First-principles data

r2SCAN+D3(BJ)-ATM+SOC run on MgCdGe in F4̄3m finished: formation energy = -0.14 eV/atom
r2SCAN+rVV10 run on Ca₂As in I4/mmm finished: pressure derivative of the highest mode frequency = 3.3 cm-1/GPa, Grüneisen parameter of the highest-frequency mode = 0.55, γ_min for phonon modes with ω ≥ 50 cm-1 = 0.55, bulk modulus B = 41 GPa
Boltzmann equation in r2SCAN run on Gd₃O₃N in R3m, temperature: 300 (remark: without scattering by spins) finished: average lattice thermal conductivity at 300 K (r2SCAN) = 5.1 W/(m K), minimum over directions of the lattice thermal conductivity κ_l at 300 K from r2SCAN Boltzmann transport = 4.02 W/(m K), r2SCAN Boltzmann-transport lattice thermal conductivity anisotropy (highest/lowest direction) at 300 K = 1.42
DFT (PBEsol) run on CsLiZrF6 in P312 finished: single-crystal elastic constant C13 = 14.29 GPa, single-crystal elastic constant C33 = 34.17 GPa, single-crystal elastic constant C44 = 10.30 GPa, ν_H = 0.312, longitudinal sound velocity v_l (polycrystalline) = 3.265 km/s, v_t (polycrystal) = 1.707 km/s
r2SCAN+rVV10 run on Li₂SrCdCl₆ in C2/c finished: average electron effective mass = 0.65 m_0
r2SCAN meta-GGA run on Mg3Ni2Ga in Fd-3m finished: energy of the highest-frequency phonon mode = 39 meV
r2SCAN with HSE06 band edges run on MgEr/InAlP₂(001) Schottky junction (remark: this method failed its lab check; 4f levels left out) finished: Schottky barrier to the conduction band = 0.82 eV, Schottky barrier to the valence band = 1.41 eV
r2SCAN+U run on Li₃V₂O₄F₂ in P2₁/m finished: electron effective mass for density of states calculations = 9.9 m_0, effective density of states at the conduction band edge at 300 K = 7.8e+20 per cm³, energy of the next same-spin conduction band above the lowest conduction band = 0.00 eV, ΔE from CBM to opposite-spin CBM = 0.70 eV, hole mass = 2.3 m_0, density-of-states mass m_d* for holes = 2.7 m_0
DFT-LDA run on TaTe₂H in R3m finished: lowest q = 0 optical phonon frequency ν_opt (minus sign if imaginary) = 112.8 cm^-1, average high-frequency dielectric constant = 14.05, orientationally averaged refractive index in the long-wavelength limit = 3.749
r2SCAN with the RPA's correction run on BaPt3Cu2 in P6/mmm finished: RPA-corrected mean E_vac for a set of vacancies = 1.62 eV
the study of adsorption in HSE06+D4 (starting from r2SCAN's structures) run on YAu3 in Cmcm, (130) surface finished: ΔE_O* (HSE06+D4) = -1.40 eV
r2SCAN+rVV10 run on C₂₀H₁₇GeN in P1̄ finished: m_h* at 18° from [101̄] = 4.7 m_0, m_h* at 15° from [101] = 12 m_0, effective hole mass at 6 degrees from the direction perpendicular to the a–c plane = 38 m_0
r2SCAN meta-GGA run on V2W5Mo5 in C2/m finished: elastic constant C46 = 17.5 GPa
r2SCAN meta-GGA run on ScZrRuCo in F-43m, (110) surface, 6.7 Å film finished: specific surface energy = 2.18 J/m^2
r2SCAN meta-GGA run on hcp Hf in P6₃/mmc, (112̄1)-oriented surface finished: electron work function = 3.40 eV; vs lab value: Hf (hcp, P63/mmc): work function = 3.6 eV (polycrystal)
r2SCAN meta-GGA run on sinhalite (MgAlO(BO₃)), (210)-oriented surface finished: specific surface energy = 0.94 J/m^2